Calculated properties

We ran r²SCAN on FeIr3 (No. 47) and found that its shear modulus is 156 GPa, its modulus of elasticity is 399 GPa, its Poisson's ratio is 0.28, its D_calc is 19.1 g/cm³, its inverse volume compressibility is 306 GPa and its universal anisotropy is 0.56. Experimentally, FeIr3 (chengdeite, Pm-3m) has a density of 19.3 g/cm³ (X-ray density).